Calculations on Rb2LiNbS4 in Fddd with r²SCAN+rVV10 yield a unit cell volume of 1841 Å³ and a number of atoms in the cell of 64.

With DFT-PBEsol, we obtain for cubic Sn3PbSeS3 in Pm-3m a unit cell volume (Z = 1) of 198.9 Å³.